According to MACE-MPA-0 (machine-learned potential), LuInN2 in P4/mmm, no. 123 has a conventional cell volume (Z = 1) of 52.13 Å³. At the r²SCAN+U level, Li2CoF4 in Imma shows a conventional cell volume (Z = 4) of 290.1 Å³ and a volume per atom of 10.36 Å³. According to r²SCAN+D4, Al2Te3Se2 in Cm, no. 8 has a conventional cell volume of 410.0 Å³ and a number of formula units Z of 2. According to r²SCAN, Ni2PdSe2 in I4/mmm has a conventional cell volume of 626.0 Å³ and a number of formula units Z of 8. At the r²SCAN level, SmPd4In3 in Im-3m, no. 229 shows a conventional cell volume of 301.3 Å³, a number of atoms in the cell of 16 and a volume per atom of 18.83 Å³. According to GFN1-xTB (tight binding), ordered Al0.5Ga0.5P in P-4m2, no. 115 has a conventional cell volume of 87.69 Å³ and a number of atoms in the cell of 4. At the r²SCAN level, C15 HfV2 in Fd-3m shows a conventional cell volume (Z = 8) of 387.5 Å³ and a volume per atom of 16.15 Å³. According to SCAN, Cd5HgS6 in Pm, no. 6 has a conventional cell volume of 303.4 Å³ and a number of atoms in the cell of 12. At the GGA-PBE level, LiMnNiGe in F-43m, no. 216 shows a conventional cell volume of 199.7 Å³ and a number of atoms in the cell of 16. According to GGA-PBEsol, ordered CaTe0.5Se0.5 in P4/mmm, no. 123 has a conventional cell volume (16 atoms) of 453.8 Å³. According to GGA-PBEsol, Mo4Ag3 in Fmmm, no. 69 has a conventional cell volume (Z = 4) of 441.4 Å³. At the PET-MAD-S 1.6 (machine-learned potential) level, Mg4CdTe5 in R3m, no. 160 shows a conventional cell volume (hexagonal axes) of 1021 Å³ and a number of formula units Z of 3. At the MACE-MPA-0 (machine-learned potential) level, CsMg4Bi3 in P4/mmm, no. 123 shows a conventional cell volume of 277.0 Å³ and a number of formula units Z of 1. At the r²SCAN level, Mn2Zn5Ga in Pbam, no. 55 shows a conventional cell volume of 223.8 Å³ and a number of formula units Z of 2. According to r²SCAN, BaSr2Zr3O9 in P4/mmm, no. 123 has a conventional cell volume (15 atoms) of 217.0 Å³. At the HSE level, Ba2Au2SnSbGe4 in Amm2, no. 38 shows a conventional cell volume (20 atoms) of 497.9 Å³. According to r²SCAN, Ba2MnSiN5 in Cc, no. 9 has a conventional cell volume (36 atoms) of 549.4 Å³ and a volume per atom of 15.26 Å³. According to PET-OMAD-S (machine-learned potential), Au3Cu3Sn5Bi in P3m1, no. 156 has a conventional cell volume (Z = 1) of 249.4 Å³ and a volume per atom of 20.78 Å³. According to LDA, Hg2ZnTe3 in C2 has a conventional cell volume (12 atoms) of 329.9 Å³. According to r²SCAN, Hf2FeN in R3m, no. 160 has a conventional cell volume (hexagonal axes, Z = 3) of 173.5 Å³. According to r²SCAN+rVV10, MgCdPb2O4 in I4mm has a conventional cell volume of 840.9 Å³ and a number of formula units Z of 6. According to HSE, NaCuZrSe3 in Cmcm, no. 63 has a conventional cell volume (Z = 4) of 534.5 Å³ and a volume per atom of 22.27 Å³. At the r²SCAN level, BaZnH4 in P2_1/m, no. 11 shows a conventional cell volume (12 atoms) of 167.9 Å³. According to PET-OMat-S (machine-learned potential), Li8Cu in I4/mmm, no. 139 has a conventional cell volume of 315.0 Å³ and a number of formula units Z of 2. At the GFN1-xTB (tight binding) level, GaP (gallium monophosphide) shows a conventional cell volume of 180.5 Å³ and a number of atoms in the cell of 8. According to GGA-PBEsol, Ti6AlSb in Pm-3 has a conventional cell volume (Z = 1) of 133.4 Å³. According to PET-OMat-S (machine-learned potential), B1 magnesium telluride has a conventional cell volume of 213.1 Å³ and a number of atoms in the cell of 8. According to GGA-PBEsol, Al2InGa3As6 in P31m, no. 157 has a conventional cell volume of 282.5 Å³ and a number of formula units Z of 1. At the PBE+D3(BJ) level, Al7GaTe3Se3S2 in Pm shows a conventional cell volume (16 atoms) of 413.3 Å³ and a volume per atom of 25.83 Å³. According to r²SCAN+rVV10, Hf3Sn2SSe9 in P3m1, no. 156 has a conventional cell volume of 381.3 Å³ and a number of atoms in the cell of 15. According to rigid-ion Morse (force field), ZnO (zinc monoxide) has a conventional cell volume (4 atoms) of 46.52 Å³. According to GGA-PBEsol, ordered Cs0.5Rb0.5H in P4/mmm, no. 123 has a conventional cell volume of 114.7 Å³ and a number of atoms in the cell of 4.